Computed values

CdSeO4·H2O [P2_1/c], calculated at 300 K / r2SCAN / median heat-carrier MFP: 17 nm / median velocity of the phonons responsible for heat conduction: 1.8 km/s / median relaxation time τ of the heat carriers: 8.5 ps
rubidium lanthanum tungstate (RbLaW2O8) [C2/m], calculated at 300 K / r2SCAN / median heat-carrier MFP: 21 nm / median velocity of the phonons responsible for heat conduction: 2.1 km/s / median relaxation time τ of the heat carriers: 8.6 ps
Cd2Sn2As3P [C2], calculated at 600 K / r²SCAN+rVV10 / median heat-carrier MFP: 100 nm / median velocity of the phonons responsible for heat conduction: 2.2 km/s / median relaxation time τ of the heat carriers: 46 ps
Fr2CaH4 [I4/mmm], calculated at 300 K / r2SCAN / median heat-carrier MFP: 31 nm / median velocity of the phonons responsible for heat conduction: 1.4 km/s / median relaxation time τ of the heat carriers: 28 ps
potassium trivanadate (KV3O8) [P2_1/m], calculated at 300 K / r2SCAN / median heat-carrier MFP: 9.6 nm / median velocity of the phonons responsible for heat conduction: 2.7 km/s / median relaxation time τ of the heat carriers: 3.5 ps
FrAuSiS3 [C2/m], at 600 K / r²SCAN+rVV10 / median heat-carrier MFP: 3.9 nm / median velocity of the phonons responsible for heat conduction: 1.2 km/s / median relaxation time τ of the heat carriers: 3.7 ps
orthorhombic CZGeS, calculated at 600 K / r2SCAN / median heat-carrier MFP: 75 nm / median velocity of the phonons responsible for heat conduction: 2.6 km/s / median relaxation time τ of the heat carriers: 25 ps
Ag2AlBO4 [I-4], calculated at 300 K / r2SCAN / median heat-carrier MFP: 5.4 nm / median velocity of the phonons responsible for heat conduction: 2.4 km/s / median relaxation time τ of the heat carriers: 4.1 ps
RbUO3 [Pm-3m], calculated at 300 K / r²SCAN+U / median heat-carrier MFP: 15 nm / median velocity of the phonons responsible for heat conduction: 2.7 km/s / median relaxation time τ of the heat carriers: 5.6 ps
CdInPS [R3m], calculated at 300 K / r²SCAN+rVV10 / median heat-carrier MFP: 160 nm / median velocity of the phonons responsible for heat conduction: 2.1 km/s / median relaxation time τ of the heat carriers: 76 ps
InRuO4 [P2_1/c], calculated at 300 K / r2SCAN / median heat-carrier MFP: 58 nm / median velocity of the phonons responsible for heat conduction: 3.3 km/s / median relaxation time τ of the heat carriers: 15 ps
Li2ZnW2O8 [P-1], calculated at 600 K / r2SCAN / median heat-carrier MFP: 5.6 nm / median velocity of the phonons responsible for heat conduction: 2.7 km/s / median relaxation time τ of the heat carriers: 2.2 ps
Ga3O3(AsO4) [R3m], calculated at 300 K / r2SCAN / median heat-carrier MFP: 30 nm / median velocity of the phonons responsible for heat conduction: 3.3 km/s / median relaxation time τ of the heat carriers: 8.8 ps
ZnP2S6 [C2/c], at 600 K / r2SCAN / median heat-carrier MFP: 22 nm / median velocity of the phonons responsible for heat conduction: 2.6 km/s / median relaxation time τ of the heat carriers: 8.2 ps
Zr2FePtSb2 [I-42d], calculated at 300 K / r2SCAN / median heat-carrier MFP: 58 nm / median velocity of the phonons responsible for heat conduction: 2.5 km/s / median relaxation time τ of the heat carriers: 21 ps
YGe3 [Cmcm], calculated at 300 K / r2SCAN / median heat-carrier MFP: 4.3 nm / median velocity of the phonons responsible for heat conduction: 2.0 km/s / median relaxation time τ of the heat carriers: 2.8 ps
MgCdSi2P4 [I-4], at 300 K / r2SCAN / median heat-carrier MFP: 270 nm / median velocity of the phonons responsible for heat conduction: 3.1 km/s / median relaxation time τ of the heat carriers: 76 ps
CaCuVTe3 [P2_1/m], calculated at 300 K / r²SCAN+rVV10 / median heat-carrier MFP: 11 nm / median velocity of the phonons responsible for heat conduction: 1.6 km/s / median relaxation time τ of the heat carriers: 7.6 ps
K2Zn2Be2Si3O11 [Imma], calculated at 300 K / r2SCAN / median heat-carrier MFP: 26 nm / median velocity of the phonons responsible for heat conduction: 3.3 km/s / median relaxation time τ of the heat carriers: 7.8 ps
BaZnGeSe4 [Ama2], calculated at 600 K / r²SCAN+rVV10 / median heat-carrier MFP: 17 nm / median velocity of the phonons responsible for heat conduction: 1.7 km/s / median relaxation time τ of the heat carriers: 9.0 ps
t-triiron boride [I-4], calculated at 300 K / r2SCAN / median heat-carrier MFP: 44 nm / median velocity of the phonons responsible for heat conduction: 3.5 km/s / median relaxation time τ of the heat carriers: 11 ps
Ca4BiNTe [Cmcm], calculated at 600 K / r²SCAN+rVV10 / median heat-carrier MFP: 23 nm / median velocity of the phonons responsible for heat conduction: 2.2 km/s / median relaxation time τ of the heat carriers: 9.0 ps
L21 Co2MnGa, calculated at 300 K / r2SCAN / median heat-carrier MFP: 32 nm / median velocity of the phonons responsible for heat conduction: 2.8 km/s / median relaxation time τ of the heat carriers: 11 ps
hcp Hf [P63/mmc], at 600 K / r2SCAN / median heat-carrier MFP: 14 nm / median velocity of the phonons responsible for heat conduction: 1.7 km/s / median relaxation time τ of the heat carriers: 7.5 ps